{"compound": "CONBr", "space_group": "Cm", "method": "r²SCAN+rVV10", "volume of the unit cell (Z = 2) [Å³]": 145.4}
{"compound": "SrCd5", "space_group": "P6/mmm, No. 191", "method": "PET-OMAD-S (machine-learned potential)", "volume of the unit cell [Å³]": 147.5, "number of atoms in the cell": 6}
{"compound": "ScInSiS", "space_group": "P3m1, No. 156", "method": "vdW-DF-cx", "volume of the unit cell (4 atoms) [Å³]": 97.22, "volume per atom [Å³]": 24.30}
{"compound": "HfTaGe4", "space_group": "C2/m, No. 12", "method": "SG4", "volume of the unit cell (12 atoms) [Å³]": 199.7}
{"compound": "Cd3BeN2O", "space_group": "P4/mmm, No. 123", "method": "SevenNet-0 (machine-learned potential)", "volume of the unit cell (Z = 1) [Å³]": 91.87}
{"compound": "ZrZn", "space_group": "Pm-3m", "method": "r²SCAN", "volume of the unit cell (2 atoms) [Å³]": 36.70}
{"compound": "Sc2NiCu6", "space_group": "C2/m, No. 12", "method": "MACE-MPA-0 (machine-learned potential)", "volume of the unit cell (18 atoms) [Å³]": 250.1}
{"compound": "foordite tin niobate", "method": "r²SCANh", "volume of the unit cell (36 atoms) [Å³]": 465.1}
{"compound": "CuIn3P2Te2", "space_group": "P-4m2, No. 115", "method": "GGA-PBEsol", "volume of the unit cell [Å³]": 219.7, "number of atoms in the cell": 8, "volume per atom [Å³]": 27.46}
{"compound": "ZnSnBr6", "space_group": "R-3", "method": "GGA-PBEsol", "volume of the unit cell (hexagonal axes) [Å³]": 655.4, "number of formula units Z": 3}
{"compound": "CdZnSe2", "space_group": "P-3m1, No. 164", "method": "r²SCAN+rVV10", "volume of the unit cell [Å³]": 203.5, "number of formula units Z": 2}
{"compound": "sodium perchlorate", "space_group": "Cmcm, No. 63", "method": "GGA-PBE", "volume of the unit cell (Z = 4) [Å³]": 369.4}
{"compound": "L10 NiPt", "method": "SevenNet-l3i5 (machine-learned potential)", "volume of the unit cell [Å³]": 26.80, "number of atoms in the cell": 2}
{"compound": "In3GaAl3P7", "space_group": "R3m", "method": "r²SCAN", "volume of the unit cell (hexagonal axes, Z = 3) [Å³]": 951.7}
{"compound": "cubic barium disilicide", "method": "PET-OMat-S (machine-learned potential)", "volume of the unit cell (12 atoms) [Å³]": 310.5}
{"compound": "LaAgSTe", "space_group": "P2_1/c, No. 14", "method": "GGA-PBE", "volume of the unit cell [Å³]": 410.6, "number of formula units Z": 4, "volume per atom [Å³]": 25.66}